Computed values

We ran r2SCAN on AlNi2Pt5Y2 in P4/mbm, No. 127 and found that its unscreened plasma frequency is 2.91 eV, its rms Fermi velocity ⟨v_F²⟩^(1/2) is 3.07 ×10⁵ m/s, its λ × ρ_0 is 19.7 ×10⁻¹⁶ Ω m², its ħω_p,min is 2.75 eV, its maximum plasma frequency is 3.20 eV and its ρλ product along the best axis is 17.1 ×10⁻¹⁶ Ω m².

When AuBaGaMg2 in I4mm, No. 107 is calculated with r2SCAN, the unscreened plasma frequency is 3.99 eV, the rms Fermi velocity ⟨v_F²⟩^(1/2) is 4.66 ×10⁵ m/s, the λ × ρ_0 is 17.2 ×10⁻¹⁶ Ω m², the ħω_p,min is 3.54 eV, the maximum plasma frequency is 4.76 eV and the ρλ product along the best axis is 16.1 ×10⁻¹⁶ Ω m².

When Ni3SrZn2 in P6/mmm, No. 191 is calculated with r2SCAN, the unscreened plasma frequency is 4.56 eV, the rms Fermi velocity ⟨v_F²⟩^(1/2) is 5.04 ×10⁵ m/s, the λ × ρ_0 is 13.0 ×10⁻¹⁶ Ω m², the ħω_p,min is 3.07 eV, the maximum plasma frequency is 6.59 eV and the ρλ product along the best axis is 7.36 ×10⁻¹⁶ Ω m².

We ran r2SCAN on Ba4InO in I41/a, No. 88 and found that its unscreened plasma frequency is 1.21 eV, its rms Fermi velocity ⟨v_F²⟩^(1/2) is 1.91 ×10⁵ m/s, its λ × ρ_0 is 76.1 ×10⁻¹⁶ Ω m², its ħω_p,min is 0.93 eV, its maximum plasma frequency is 1.33 eV and its ρλ product along the best axis is 64.2 ×10⁻¹⁶ Ω m².